First-principles data

Formula, Symmetry, Case, Method, Band gap in RPBE [eV]
orthorhombic Y2Rh2Au, "Cmmm, orthorhombic", compare: elements, RPBE, 0.00